Computed values

Compound  Symmetry  Method  Result
Ca3PbSe4  Pm-3m  r2SCAN+rVV10  cell volume V 213.9 Å³; number of atoms in the cell 8
TaN  P6_3mc  GGA-PBE  cell volume V (4 atoms) 52.56 Å³
perovskite PrScO3  -  revPBE+D3  cell volume V 262.6 Å³; number of atoms in the cell 20
In4Sn3O12  P1  GGA-PBEsol  cell volume V (19 atoms) 232.2 Å³; volume per atom 12.22 Å³
Ti3TaC4  Pm-3m  r²SCAN  cell volume V (8 atoms) 83.20 Å³; volume per atom 10.40 Å³
CsRb2ZrCl8  P2/m  r2SCAN+rVV10  cell volume V 357.8 Å³; number of atoms in the cell 12
NaZnSiO3(OH)  P2_12_12_1  r²SCAN  cell volume V (Z = 4) 368.0 Å³
Pd3AgCu4In4  P3m1  r²SCAN  cell volume V (12 atoms) 192.3 Å³
Zr5Fe  C2/m  r²SCAN  cell volume V 253.0 Å³; number of formula units Z 2
C4H11NO2Te  Pmn21  rVV10  cell volume V (Z = 2) 348.4 Å³; volume per atom 9.168 Å³
RaBa3Nb2O9  P3  GGA-PBEsol  cell volume V (15 atoms) 248.8 Å³
HfZr3Se8  P1  PET-OMAD-S (machine-learned potential)  cell volume V 268.4 Å³; number of formula units Z 1